Calculated properties

HSE06 run on m-hafnia, V_Hf-V_O associate finished: metastable ε(−1/−2) − Ev = 1.46 eV, metastable Ec − ε(−1/−2) = 4.22 eV